Computed values

* BaRuIn3 (Pm-3m): r²SCAN cell volume V 139.4 Å³, number of formula units Z 1, volume per atom 27.89 Å³